vdW-DF-C09 gives V2CrS4Se2 (P3m1) (+2.25% biaxial strain in the (0001) plane) a net spin moment of 0.16 μB per atom.
r²SCAN+rVV10 predicts that RaPtH3 (C2/c) has a net spin moment of 0.00 μB per atom.